Formula	Theory	Valence offset (film less substrate) [eV]	Conduction offset (film less substrate) [eV]
Ag₂BaS₂(0001) covered by BaO₂(001), lattice match 3	r²SCAN+rVV10 with HSE06 band edges	-0.611	1.26
Ca₄Al₆O₁₃(100) covered by KZnF₃(100)	r²SCAN+rVV10 with HSE06 band edges	0.13	0.91
C2/m In2Si2O7(110) on P-3m1 HfSe2(0001)	r²SCAN+rVV10 with HSE06 band edges	-2.26	1.52
ZnTe(110) covered by SrH₂(011)	r²SCAN+rVV10 with HSE06 band edges	-1.24	0.933
GaSb(110) covered by Cu₂SiSe₃(010)	r²SCAN+rVV10 with HSE06 band edges	-0.519	0.280
Si(100) covered by SnO(001)	r²SCAN+rVV10 with HSE06 band edges	0.428	-0.446
tetragonal HfO₂(100) covered by Sr₂GeSe₄(100), lattice match 4	r²SCAN+rVV10 with HSE06 band edges	1.58	-2.09
R-3m RbYS2(10-11) on I-42d AgAlS2(110)	r²SCAN+rVV10 with HSE06 band edges	-0.112	-0.0826